Simulation summary

Formula	Space group	Theory	Thermopower S (undoped, T = 900 K) [μV/K]
BaLa2ZnS5 (barium lanthanum zinc sulfide)	I4/mcm, No. 140	r2SCAN + spin-orbit coupling	-259